First-principles data

With r²SCAN, we obtain for Hf4Ta2C3As3 (space group C2/c) a zz component of the Ta electric-field-gradient tensor in its principal axis system of 5.24 ×10²¹ V/m², an electric field gradient asymmetry η at the tantalum nucleus of 0.44, a size of the Ta NMR quadrupolar coupling CQ of 402 MHz and a highest NQR transition frequency for Ta of 84.4 MHz.
With r2SCAN+rVV10, we obtain for CsNaTcBr6 (space group P-31c) a zz component of the Br electric-field-gradient tensor in its principal axis system of 34.0 ×10²¹ V/m², an electric field gradient asymmetry η at the bromine nucleus of 0.10, a size of the Br NMR quadrupolar coupling CQ of 253 MHz and a highest NQR transition frequency for Br of 127 MHz.